Computed values

## C9H12BrNO3S (space group P-1, no. 2)
r²SCAN+rVV10 results
energy above the convex hull: 305 meV per atom
cohesive energy (E_coh): 4.48 eV per atom
mass density: 1.92 g cm⁻³